First-principles data

| Formula | Symmetry | Functional | Result |
|---|---|---|---|
| CeRhSe3 | Pnma, No. 62 | r2SCAN meta-GGA | ΔE to next VB (same spin) 0.09 eV |
| Li2CeCuCl8 | P-1, No. 2 | r2SCAN+rVV10 | ΔE to next VB (same spin) 0.00 eV |
| BaFe(CO3)2 | P-1, No. 2 | r2SCAN+U | ΔE to next VB (same spin) 1.43 eV |
| LiMoO2 | C2/m, No. 12 | r2SCAN+U | ΔE to next VB (same spin) 0.05 eV |
| Na2MnNpSe4 | P2/m | r2SCAN meta-GGA | ΔE to next VB (same spin) 0.23 eV |
| MgFe2Cr3O8 | Cm | r2SCAN+U | ΔE to next VB (same spin) 0.78 eV |
| CsPuCl6 | C2/m, No. 12 | r2SCAN+rVV10 | ΔE to next VB (same spin) 0.01 eV |
| Cs2VI5 | Fmm2, No. 42 | r2SCAN+U+rVV10 | ΔE to next VB (same spin) 0.08 eV |
| LiFeBO3 | P1, No. 1 | r2SCAN+U | ΔE to next VB (same spin) 0.01 eV; splitting between the highest spin-up and highest spin-down valence states 0.03 eV |
| Sr7Mn4O13 | P21/c, No. 14 | r2SCAN+U | ΔE to next VB (same spin) 0.00 eV |
| Cs2MnRhS4 | C2/c | r2SCAN+rVV10 | ΔE to next VB (same spin) 0.00 eV |
| Fe8O9 | P-1 | r2SCAN+U | ΔE to next VB (same spin) 0.00 eV |
| LiCmOSe | P4/nmm, No. 129 | r2SCAN meta-GGA | ΔE to next VB (same spin) 0.00 eV |
| NaAgFeBr5 | C2/c, No. 15 | r2SCAN+U+rVV10 | ΔE to next VB (same spin) 0.05 eV |
| CrV4S8 | P63/mmc, No. 194 | r2SCAN meta-GGA | ΔE to next VB (same spin) 0.00 eV |
| Mn(IO3)2 | P21 | r2SCAN meta-GGA | ΔE to next VB (same spin) 0.06 eV |
| K3Sr2TcO6 | C2/m | r2SCAN meta-GGA | ΔE to next VB (same spin) 0.00 eV |
| Ra3TiTa2O9 | P-1 | r2SCAN+U | ΔE to next VB (same spin) 0.04 eV |
| Ag2IrCl2F4 | P-1, No. 2 | r2SCAN meta-GGA | ΔE to next VB (same spin) 0.32 eV |
| Cs3Ce2DyS6 | C2/m, No. 12 | r2SCAN+rVV10 | ΔE to next VB (same spin) 0.00 eV; splitting between the highest spin-up and highest spin-down valence states 2.02 eV |
| beta-AgCuPO4 | - | r2SCAN meta-GGA | ΔE to next VB (same spin) 0.00 eV |
| Li6RuN4 | P42/nmc, No. 137 | r2SCAN meta-GGA | ΔE to next VB (same spin) 0.36 eV |
| C28H26CuN4O6 | P-1 | r2SCAN+rVV10 | ΔE to next VB (same spin) 0.86 eV; splitting between the highest spin-up and highest spin-down valence states 0.79 eV |
| sodium iron double molybdate | C2/c, No. 15 | r2SCAN+U | ΔE to next VB (same spin) 0.00 eV |
| BaGdCuTe2Se | Cmcm, No. 63 | r2SCAN+rVV10 | ΔE to next VB (same spin) 0.02 eV |
| Cs3CePu2Te6 | C2/m, No. 12 | r2SCAN+rVV10 | ΔE to next VB (same spin) 0.13 eV; splitting between the highest spin-up and highest spin-down valence states 0.83 eV |
| pyroxene CaCoGe2O6 | - | r2SCAN+U | ΔE to next VB (same spin) 0.02 eV |
| K6TcF12 | P-1, No. 2 | r2SCAN meta-GGA | ΔE to next VB (same spin) 0.04 eV; splitting between the highest spin-up and highest spin-down valence states 0.06 eV |
| Cu2NiTaO6 | P1, No. 1 | r2SCAN+U | ΔE to next VB (same spin) 0.41 eV |
| CuCrZrS4 | Imma, No. 74 | r2SCAN meta-GGA | ΔE to next VB (same spin) 0.00 eV |
| MnPaBr6 | R-3, No. 148 | r2SCAN+U+rVV10 | ΔE to next VB (same spin) 1.81 eV; splitting between the highest spin-up and highest spin-down valence states 2.15 eV |
| TlCuF5 | C2/c, No. 15 | r2SCAN meta-GGA | ΔE to next VB (same spin) 0.01 eV |